Calculated properties

We ran r2SCAN meta-GGA on ScV2Al4 in I4/mmm and found that its cell volume V is 222.0 Å³ and its number of atoms in the cell is 14.

When TaWMo2S8 in P3m1 is calculated with GFN1-xTB (tight binding), the cell volume V (Z = 1) is 208.1 Å³.

When Mo3Cr2C2N3 in I4mm is calculated with DFT (PBEsol), the cell volume V (Z = 2) is 189.5 Å³.

When Pb2Mn3O8 in C2/m is calculated with DFT (PBE), the cell volume V is 348.7 Å³, the number of formula units Z is 2 and the volume per atom is 13.41 Å³.

We ran DFT (PBEsol) on AuNi4In in Cmmm and found that its cell volume V (Z = 2) is 154.7 Å³.

When half-Heusler zirconium nickel stannide is calculated with r2SCAN meta-GGA, the cell volume V (12 atoms) is 228.8 Å³.

When IrCo2Ga3 in P4/mmm is calculated with HSE06 hybrid DFT (remark: doubtful), the cell volume V (6 atoms) is 76.82 Å³ and the volume per atom is 12.80 Å³.

We ran DFT (PBEsol) on Hf2ZrTiO2 in C2/m and found that its cell volume V (24 atoms) is 347.4 Å³ and its volume per atom is 14.47 Å³.

When Sc4PTe3 in Cmmm is calculated with r2SCAN meta-GGA, the cell volume V is 381.0 Å³, the number of formula units Z is 2 and the volume per atom is 23.81 Å³.

When ScSi3 in Cmcm is calculated with r2SCAN meta-GGA, the cell volume V is 266.9 Å³ and the number of atoms in the cell is 16.

We ran SevenNet-0 (machine-learned potential) on In2ZnSiTe4 in I-42m and found that its cell volume V (Z = 2) is 499.0 Å³.

We ran SevenNet-0 (machine-learned potential) on Zn2Cd2SSe2Te in Cm and found that its cell volume V is 431.7 Å³ and its number of formula units Z is 2.

We ran r2SCAN meta-GGA on CaZnPH in P63mc and found that its cell volume V is 132.8 Å³, its number of atoms in the cell is 8 and its volume per atom is 16.60 Å³.

We ran DFT (PBEsol) on Ga2Al3PSb4 in R3m and found that its cell volume V (hexagonal axes) is 814.0 Å³ and its number of atoms in the cell is 30.

When SrPb2AuO6 in Cmmm is calculated with r2SCAN meta-GGA, the cell volume V is 305.8 Å³ and the number of atoms in the cell is 20.

We ran r2SCAN meta-GGA on Ca2YC6 in Immm and found that its cell volume V is 269.5 Å³ and its number of formula units Z is 2.